amorphous O66.67Hf16.67Si16.67, iron at an interstitial site | HSE (remark: this method missed its lab check; a learned potential made the glass) | standard deviation over sites of the vertical level above valence band (charge +3 to +2): 0.59 eV | standard deviation over sites of the vertical level above valence band (charge +2 to +1): 0.25 eV | standard deviation over sites of the vertical level above valence band (charge +1 to +2): 0.45 eV | standard deviation over sites of the vertical level above valence band (charge 0 to +1): 0.33 eV
amorphous O60Y40, molybdenum on the yttrium site | HSE (remark: this method missed its lab check; a learned potential made the glass) | standard deviation over sites of the vertical level above valence band (charge +3 to +2): 0.34 eV | standard deviation over sites of the vertical level above valence band (charge +2 to +3): 0.18 eV | standard deviation over sites of the vertical level above valence band (charge +2 to +1): 0.32 eV | standard deviation over sites of the vertical level above valence band (charge +1 to +2): 0.15 eV | standard deviation over sites of the vertical level above valence band (charge +1 to 0): 0.19 eV | standard deviation over sites of the vertical level above valence band (charge 0 to +1): 0.24 eV
amorphous HfAl2O5, Mo on Al's site | HSE (remark: this method missed its lab check; a learned potential made the glass) | standard deviation over sites of the vertical level above valence band (charge +3 to +2): 0.37 eV | standard deviation over sites of the vertical level above valence band (charge +2 to +3): 0.34 eV | standard deviation over sites of the vertical level above valence band (charge +2 to +1): 0.45 eV | standard deviation over sites of the vertical level above valence band (charge +1 to +2): 0.31 eV | standard deviation over sites of the vertical level above valence band (charge +1 to 0): 0.48 eV | standard deviation over sites of the vertical level above valence band (charge 0 to +1): 0.54 eV
amorphous O60La40, nickel on the lanthanum site | HSE (remark: this method missed its lab check; a learned potential made the glass) | standard deviation over sites of the vertical level above valence band (charge +1 to 0): 1.19 eV | standard deviation over sites of the vertical level above valence band (charge 0 to -1): 0.28 eV | standard deviation over sites of the vertical level above valence band (charge -1 to 0): 0.12 eV | standard deviation over sites of the vertical level above valence band (charge -2 to -1): 0.28 eV
amorphous Si40N40O20, nitrogen self-interstitial | HSE (remark: this method missed its lab check in oxides; a learned potential made the glass) | standard deviation over sites of the vertical level above valence band (charge +1 to 0): 0.28 eV | standard deviation over sites of the vertical level above valence band (charge 0 to +1): 0.30 eV | standard deviation over sites of the vertical level above valence band (charge 0 to -1): 0.75 eV